Calculated properties

Compound	Symmetry	System	Functional	Result
monoclinic NdPaC<sub>2</sub>	P2/m, no. 10	(001) surface	r2SCAN	E<sub>surf</sub> 1.26 J m-2
monoclinic BaAuNpO<sub>6</sub>	C2, no. 5	-	r2SCAN	E<sub>hull</sub> 162 meV per atom; E<sub>coh</sub> 5.07 eV per atom; density 7.09 g/cm^3; spin-orbit-corrected formation energy per atom -2.133 eV per atom